DFT results

## KO in P63/mmc
MACE-MPA-0 (machine-learned potential) results
conventional cell volume (8 atoms): 153.1 Å³

## monoclinic MgZn$_{2}$Se$_{2}$Te in #8
WC results
conventional cell volume: 315.9 Å³
number of formula units Z: 2

## monoclinic CsMgGaBr$_{4}$ in #11
r²SCAN+rVV10 results
conventional cell volume (Z = 2): 471.1 Å³

## rhombohedral Na$_{3}$TeO$_{3}$F$_{3}$ in #146
MACE-MPA-0+D3(BJ) (machine-learned potential) results
conventional cell volume (hexagonal axes, 30 atoms): 412.3 Å³
volume per atom: 13.74 Å³

## rhombohedral Ti$_{2}$Ni$_{2}$AlP in #160
revPBE+U results
conventional cell volume (hexagonal axes, Z = 3): 260.9 Å³

## cristobalite-like boron phosphate
PBEsol+D3 results
conventional cell volume (12 atoms): 118.8 Å³

## Ag2BiSbSe4 in P2/m
DFT-PBEsol results
conventional cell volume: 186.3 Å³
number of formula units Z: 1
volume per atom: 23.29 Å³

## monoclinic W$_{2}$S$_{3}$Se in #7
HSE06+D3 results
conventional cell volume: 223.2 Å³
number of formula units Z: 2

## rhombohedral KNaBeGeCl$_{6}$ in #146
PET-OMat-S+D3(BJ) (machine-learned potential) results
conventional cell volume (hexagonal axes): 819.6 Å³
number of atoms in the cell: 30
volume per atom: 27.32 Å³

## HoRh2 in Fd-3m
DFT (LDA) results
conventional cell volume: 396.5 Å³
number of atoms in the cell: 24

## cubic CdHe$_{2}$HfF$_{6}$ in #225
DFT (LDA) results
conventional cell volume (Z = 4): 569.2 Å³

## tetragonal Sr$_{2}$TiNbO$_{6}$ in #87
MACE-MPA-0 (machine-learned potential) results
conventional cell volume (20 atoms): 258.2 Å³

## tetragonal Fe$_{3}$Rh in #123
DFT (r2SCAN) results
conventional cell volume: 50.28 Å³
number of atoms in the cell: 4
volume per atom: 12.57 Å³

## monoclinic CdMg$_{4}$O$_{5}$ in #8
DFT-PBE results
conventional cell volume: 261.2 Å³
number of formula units Z: 2
volume per atom: 13.06 Å³

## monoclinic Cs$_{2}$CN$_{2}$ in #12
r²SCAN0 results
conventional cell volume: 239.7 Å³
number of formula units Z: 2

## tetragonal Pb$_{2}$PaO$_{4}$Cl in #123
DFT-PBE results
conventional cell volume: 141.5 Å³
number of atoms in the cell: 8
volume per atom: 17.69 Å³

## orthorhombic Mn$_{2}$SiSe$_{4}$ in #65
MACE-MPA-0 (machine-learned potential) results
conventional cell volume (14 atoms): 301.0 Å³

## zinc-blende ZnSe in F-43m
revPBE+D3 results
conventional cell volume (Z = 4): 179.0 Å³

## hexagonal La$_{2}$NiSi$_{3}$ in #187
DFT-PBEsol results
conventional cell volume: 121.8 Å³
number of atoms in the cell: 6

## trigonal GeSSe in #156
PBE+D3(BJ) results
conventional cell volume (3 atoms): 62.34 Å³
volume per atom: 20.78 Å³

## orthorhombic ZrTiSi$_{2}$ in #26
SevenNet-l3i5 (machine-learned potential) results
conventional cell volume: 132.4 Å³
number of formula units Z: 2
volume per atom: 16.55 Å³

## triclinic C$_{18}$H$_{12}$CuS$_{12}$ in #2
r²SCAN+D3(BJ) results
conventional cell volume (43 atoms): 535.4 Å³
volume per atom: 12.45 Å³

## hexagonal RbCdP in #187
r²SCAN+rVV10 results
conventional cell volume: 88.71 Å³
number of atoms in the cell: 3

## rhombohedral magnesium sulfide in #160
PET-OMAD-S (machine-learned potential) results
conventional cell volume (hexagonal axes): 1082 Å³
number of atoms in the cell: 48

## hexagonal Rb$_{2}$AgAuS$_{2}$ in #187
DFT-PBEsol results
conventional cell volume: 156.6 Å³
number of atoms in the cell: 6
volume per atom: 26.10 Å³

## Cd2 Hg2 S1 Se1 Te2 in Cmm2, No. 35
DFT (LDA) results
conventional cell volume: 473.4 Å³
number of formula units Z: 2

## rhombohedral HfSi$_{3}$CGe$_{3}$ in #160
hybrid DFT (HSE06) results
conventional cell volume (hexagonal axes, Z = 3): 473.8 Å³

## NbTaMo2Si4 in Pmmm
PET-MAD-S 1.6 (machine-learned potential) results
conventional cell volume (8 atoms): 120.1 Å³

## Sc2PbTe in R-3m
r²SCAN+rVV10 results
conventional cell volume (hexagonal axes): 310.4 Å³
number of atoms in the cell: 12
volume per atom: 25.87 Å³

## B2 PtAl in #221
DFT (LDA) results
conventional cell volume (2 atoms): 28.24 Å³

## triclinic Pd$_{2}$P$_{4}$S$_{5}$O$_{7}$ in #1
vdW-DF2 results
conventional cell volume: 316.5 Å³
number of atoms in the cell: 18

## cubic Ba$_{6}$HfO$_{8}$ in #225
DFT (r2SCAN) results
conventional cell volume: 1246 Å³
number of formula units Z: 4
volume per atom: 20.77 Å³